DFT results

We ran r2SCAN+rVV10 on CsTl2Br4 (Cmcm) and found that its band centre from the Fermi level (filled shells, Br 4p) is -2.16 eV.